{"formula": "calcium ruthenium oxide (Ca3Ru2O7)", "sg": "No. 36", "xc": "HSE06", "theoretical band gap [eV]": 0.5}
{"formula": "sodium copper oxide (NaCu3O2)", "sg": "No. 72", "xc": "r2SCAN", "field gradient Vzz (Na) [×10²¹ V/m²]": -0.49, "field gradient's asymmetry (Na)": 0.62, "quadrupole coupling size (Na) [MHz]": 1.24, "highest NQR line (Na) [MHz]": 0.660, "field gradient Vzz (O) [×10²¹ V/m²]": -4.62, "field gradient's asymmetry (O)": 0.53}
{"formula": "cesium lutetium nickel selenide (CsLuNiSe3)", "sg": "No. 11", "xc": "r²SCAN+rVV10", "field gradient Vzz (Cs) [×10²¹ V/m²]": -7.87, "field gradient's asymmetry (Cs)": 0.54, "quadrupole coupling size (Cs) [MHz]": 0.652, "highest NQR line (Cs) [MHz]": 0.136, "field gradient Vzz (Lu) [×10²¹ V/m²]": 5.79, "field gradient's asymmetry (Lu)": 0.23}
{"formula": "WO3", "sg": "P-421m", "case": "-1.6% uniaxial strain along [001]", "xc": "r2SCAN", "mean transverse strain [%]": 0.611}
{"formula": "Sn4SiCGe4", "sg": "P1", "case": "+1% biaxial strain in the (001) plane, other dimensions held", "xc": "HSE06", "theoretical band gap [eV]": 0.2}
{"formula": "C6H16O4SSn", "sg": "No. 2", "xc": "r²SCAN+rVV10", "theoretical least direct gap [eV]": 5.23, "theoretical band gap with spin-orbit coupling [eV]": 5.14}
{"formula": "P21/c Sr2B2O5(001)/F-43m TiPtSn(110) interface", "xc": "r²SCAN+rVV10", "work of separation [J/m²]": 1.12, "shortest distance across [Å]": 1.90, "interface dipole [eV]": -2.69}
{"formula": "ZnGeAsP", "sg": "R3m", "case": "holes", "xc": "r²SCAN + spin-orbit coupling", "remark": "The undoped crystal's own electrons and holes change the coefficient by 10 μV/K or more up to 10²⁰ per cm³ at 300 K, up to 10²⁰ at 600 K and up to 10²⁰ at 900 K, and the second set's often at heavier doping and lower temperature too. Those values, of which some even have their sign reversed, hang on the overlap, and on giving electrons and holes the same relaxation time. r2SCAN can close a real gap. HSE06 gives these bands a gap of 0.04 eV", "Seebeck coefficient at 300 K (doping 1e+18 per cm³) [μV/K]": -72, "Seebeck coefficient at 300 K (doping 1e+19 per cm³) [μV/K]": -42, "Seebeck coefficient at 300 K (doping 1e+20 per cm³) [μV/K]": 94, "Seebeck coefficient at 300 K (doping 1e+21 per cm³) [μV/K]": 31}
{"formula": "CsTlHI3", "sg": "No. 63", "xc": "r²SCAN+rVV10", "field gradient Vzz (H) [×10²¹ V/m²]": 0.38, "field gradient's asymmetry (H)": 0.06, "quadrupole coupling size (H) [MHz]": 0.026, "highest NQR line (H) [MHz]": 0.020}
{"formula": "Sr-Cu-Sn compound SrCu4Sn", "sg": "No. 216", "case": "Mn-for-Cu substitution, 1 out of 16", "xc": "r2SCAN", "substitution energy [eV]": 0.5}
{"formula": "Cs2PbCu2Br6", "sg": "C2/m", "xc": "r²SCAN+rVV10", "theoretical least direct gap with spin-orbit coupling [eV]": 1.60}
{"formula": "Sc-W-Cr compound ScWCr", "sg": "No. 74", "xc": "r2SCAN", "field gradient Vzz (Sc) [×10²¹ V/m²]": -1.17, "field gradient's asymmetry (Sc)": 0.25, "quadrupole coupling size (Sc) [MHz]": 6.21, "highest NQR line (Sc) [MHz]": 1.32, "field gradient Vzz (W) [×10²¹ V/m²]": 7.44, "field gradient's asymmetry (W)": 0.40}
{"formula": "vanadium chromium boride (VCrB3)", "sg": "No. 63", "xc": "r2SCAN", "formation energy [eV per atom]": -0.6}
{"formula": "amorphous Zn57Zr27W10Ga6 oxide", "xc": "r²SCAN+rVV10", "remark": "a learned potential made the glass", "density [g/cm³]": 5.781, "Young's modulus [GPa]": 101.140, "mean coordination of the cations": 5.062, "mean bond length [Å]": 2.021, "formation energy [eV/atom]": -2.367}
{"formula": "Cs4AgAuP2", "sg": "C2/m", "xc": "r²SCAN+rVV10", "nearest neighbours (Au–P) [Å]": 2.41, "nearest neighbours (Ag–P) [Å]": 2.44, "nearest neighbours (Cs–P) [Å]": 3.64}
{"formula": "zinc titanium nitride (ZnTiN2)", "sg": "No. 141", "xc": "HSE06", "remark": "doubtful", "theoretical band gap [eV]": 0.8}
{"formula": "La-Mg-Ir compound La3Mg7Ir4", "sg": "No. 12", "xc": "PBEsol", "shear modulus [GPa]": 30, "Young's modulus [GPa]": 80}
{"formula": "Sr-Pd-Bi compound Sr6PdBi2", "sg": "No. 189", "xc": "r²SCAN+rVV10", "nearest neighbours (Sr–Pd) [Å]": 3.25, "nearest neighbours (Sr–Bi) [Å]": 3.43}
{"formula": "Eu2TiSbO7", "sg": "Ima2", "xc": "r2SCAN", "states at the Fermi level [per eV per atom]": 0.70}
{"formula": "P-3m1 PtS2(0001)/P21/m V2O5(001) interface", "xc": "r²SCAN+rVV10", "work of separation [J/m²]": 0.274, "shortest distance across [Å]": 3.00, "interface dipole [eV]": -1.54}
{"formula": "La2PdPtGe2N2", "sg": "No. 115", "xc": "PBEsol+DMFT", "largest lasting moment of a d shell in the paramagnet [μB]": 0.026, "largest instantaneous moment of a d shell [μB]": 0.748, "mass enhancement of the quasiparticles": 1.007}
{"formula": "barium manganese iron arsenide (BaMnFeAs2)", "sg": "No. 119", "xc": "r2SCAN", "largest spin moment within a sphere [μB]": 3.65}
{"formula": "C10H13ClN4O", "sg": "No. 9", "xc": "r²SCAN+rVV10", "theoretical band gap [eV]": 3.2}
{"formula": "beryllium lead antimonide (BePbSb2)", "sg": "No. 122", "case": "-1% biaxial strain parallel to (100)", "xc": "r2SCAN", "remark": "without LO-TO splitting", "highest zone-center phonon [cm⁻¹]": 478}